Task: estimate the r²SCAN+rVV10 shifted to the HSE06 gap result for Cs4AgIBr2 [P2/m].
Answer: calculated energy difference ΔE (absorption onset minus band gap) 0.11 eV, photon energy at which the direct absorption coefficient reaches 10 μm⁻¹ 2.72 eV, direct absorption coefficient at 589 nm 0.00 per μm and photovoltaic efficiency limit of a 0.5 μm film from direct optical transitions 9.1 %

Q: What does DFT (r2SCAN) give for Ti2O(PO4)2 [C2/m] (at 300 K)?
A: The κ_lat is 4.9 W/m·K, the lattice thermal conductivity without isotope scattering is 5.0 W/m·K, the κ_lat (grain size 100 nm) is 3.9 W/m·K, the phonon thermal diffusivity Dph is 2.1 mm²/s, the isochoric heat capacity Cv is 2.34 MJ/(m³ K) and the heat-capacity-weighted anharmonic phonon linewidth as a percentage of frequency is 2.2.

Q: What does r²SCAN+rVV10 give for YNiAl2 [Cmcm]?
A: The a-axis lattice constant is 4.025 Å, the b-axis lattice constant is 10.254 Å and the cell parameter along the c axis is 6.819 Å.

Q: What does hybrid DFT (HSE06) give for CsOH·3H2O(100) [P21/c] (top layer half a layer of H, then half a layer of O, half a layer of H and 2 H, from the bulk band edges)?
A: The surface electron affinity (EA) is 1.1 eV.